Calculations on the cesium silver tin chloride Cs$_{2}$AgSnCl$_{5}$ [Ima2] with r²SCAN yield a total magnetic moment of 0.00 μB per formula unit.
With HSE06, we obtain for Mo$_{2}$Ta$_{2}$S$_{5}$Te$_{3}$ [P3m1] (remark: doubtful; another spin order may be lower) a total magnetic moment of 1.62 μB per formula unit.
Calculations on the potassium copper arsenide K$_{3}$Cu$_{3}$As$_{2}$ [R-3m] with r²SCAN yield a total magnetic moment of 0.00 μB per formula unit.
Calculations on VP$_{2}$O$_{7}$ [Fdd2] with r2SCAN+U yield a total magnetic moment of 0.00 μB per formula unit.
Calculations on the yttrium scandium nitride Y$_{2}$ScN$_{3}$ [C2/m] with r²SCAN yield a total magnetic moment of 0.00 μB per formula unit.
With rev-vdW-DF2+SOC, we obtain for ZrMn2Zn3 [P4/mmm] (remark: not the ground state) a total magnetic moment of 5.97 μB per formula unit.
With r2SCAN+rVV10, we obtain for stannite CuZn$_{2}$InS$_{4}$ [I-42m] a total magnetic moment of 0.00 μB per formula unit.
Calculations on the magnesium cadmium selenide Mg$_{2}$CdSe$_{3}$ [Cmc2$_{1}$] with r2SCAN+rVV10 yield a total magnetic moment of 0.00 μB per formula unit.
Calculations on SrRu2As2 [I4/mmm] with PBEsol yield a total magnetic moment of 0.00 μB per formula unit.
Calculations on the lanthanum scandium oxide La$_{2}$Sc$_{2}$O [P-3m1] with r²SCAN yield a total magnetic moment of 0.00 μB per formula unit.
With r²SCAN, we obtain for Si$_{3}$PH$_{6}$ [I2$_{1}$3] a total magnetic moment of 0.00 μB per formula unit.
Calculations on the lithium iron palladium oxide Li$_{3}$Fe$_{3}$PdO$_{8}$ [R-3m] with HSE06 (remark: another spin order may be lower) yield a total magnetic moment of 15.00 μB per formula unit.
Calculations on the lanthanum nickel antimonide La$_{11}$Ni$_{8}$Sb$_{11}$ [C2] with r2SCAN+rVV10 yield a total magnetic moment of 0.00 μB per formula unit.
Calculations on LiIn$_{2}$AsSe$_{2}$ [I-4m2] with r2SCAN+rVV10 yield a total magnetic moment of 0.00 μB per formula unit.
With r²SCAN, we obtain for the rubidium magnesium cadmium fluoride Rb$_{2}$Mg$_{3}$CdF$_{12}$ [R-3m] a total magnetic moment of 2.00 μB per formula unit.
With r²SCAN, we obtain for Ca$_{2}$Ge$_{2}$F [C2/m] a total magnetic moment of 0.00 μB per formula unit.
Calculations on the Ir-Co-Al compound IrCo$_{5}$Al$_{2}$ [Amm2] with r²SCAN (remark: another spin order may be lower) yield a total magnetic moment of 8.41 μB per formula unit.
With r2SCAN+rVV10, we obtain for CsAs$_{3}$O$_{8}$ [C2/c] a total magnetic moment of 0.00 μB per formula unit.
Calculations on the bismuth indium sulfide BiIn$_{3}$S$_{6}$ [P2$_{1}$/m] with HSE06 yield a total magnetic moment of 0.00 μB per formula unit.
Calculations on the molybdenum iridium oxide Mo$_{2}$IrO$_{6}$ [P-3m1] with rMS-RPBEl (remark: not the ground state) yield a total magnetic moment of 3.95 μB per formula unit.
Calculations on the barium yttrium copper sulfide BaYCuS$_{3}$ [Cmcm] with HSE06 yield a total magnetic moment of 0.00 μB per formula unit.
With PBE+D3, we obtain for O4N3H9S2 [P1] a total magnetic moment of 0.00 μB per formula unit.
Calculations on the copper tin oxide CuSnO$_{3}$ [R-3] with LDA (remark: another spin order may be lower) yield a total magnetic moment of 1.00 μB per formula unit.
Calculations on CoRuTe4 [P21/c] with r²SCAN yield a total magnetic moment of 0.95 μB per formula unit.